With DFT-LDA, we obtain for YFe2Si2 in I4/mmm a cell volume V of 141.1 Å³ and a number of formula units Z of 2. With HSE06+D3, we obtain for magnesium telluride in R3m, #160 a volume of the unit cell (hexagonal axes) of 960.6 Å³ and a number of atoms in the cell of 30. Calculations on La<sub>4</sub>Co<sub>3</sub>IrGe<sub>4</sub> in I-42m, #121 with r2SCAN meta-GGA yield a unit cell volume of 509.8 Å³, a number of atoms in the cell of 24 and a volume per atom of 21.24 Å³. With r2SCAN meta-GGA, we obtain for SrIrCuSi<sub>2</sub> in I-4m2, #119 a unit cell volume of 176.4 Å³ and a number of atoms in the cell of 10. Calculations on dicalcium nitride hydride in P-3m1, #164 with vdW-DF2 yield a cell volume V (4 atoms) of 68.52 Å³ and a volume per atom of 17.13 Å³. Calculations on Mg<sub>3</sub>Au<sub>2</sub>In in P4/mmm, #123 with DFT-LDA yield a volume of the conventional unit cell of 109.4 Å³, a number of formula units Z of 1 and a volume per atom of 18.24 Å³. With r²SCAN+U+rVV10, we obtain for CsCu<sub>2</sub>TcBr<sub>8</sub> in C2/m, #12 a conventional cell volume of 704.9 Å³ and a number of atoms in the cell of 24. With r2SCAN meta-GGA, we obtain for Cu<sub>3</sub>GeO<sub>5</sub> in P2/c, #13 a volume of the unit cell of 409.3 Å³ and a number of atoms in the cell of 36. With r2SCAN meta-GGA, we obtain for Gd2RbCsO4 in P-6m2 a volume of the unit cell of 147.0 Å³ and a number of formula units Z of 1. Calculations on Ba<sub>3</sub>MgO<sub>4</sub> in R-3c, #167 with r2SCAN meta-GGA yield a unit cell volume (hexagonal axes, 48 atoms) of 905.8 Å³. Calculations on LaAuCu<sub>4</sub> in F-43m, #216 with GGA-PBEsol yield a unit cell volume (Z = 4) of 369.0 Å³. With SevenNet-0 (machine-learned potential), we obtain for TaNbAsP in Cm, #8 a volume of the unit cell of 271.3 Å³ and a number of formula units Z of 4. Calculations on Ca2ScNbO6 in C2/m with r2SCAN meta-GGA yield a conventional cell volume of 246.4 Å³, a number of atoms in the cell of 20 and a volume per atom of 12.32 Å³. Calculations on trifluorosulfonium tetrafluoroborate in R3, #146 with optB86b-vdW yield a unit cell volume (hexagonal axes, 27 atoms) of 452.5 Å³. Calculations on ilmenite-type magnesium metastannate with HSE06 hybrid DFT yield a unit cell volume (hexagonal axes, Z = 6) of 337.6 Å³. Calculations on Li<sub>2</sub>HfSe<sub>2</sub>S in Immm, #71 with r2SCAN meta-GGA yield a cell volume V of 233.6 Å³ and a number of formula units Z of 2.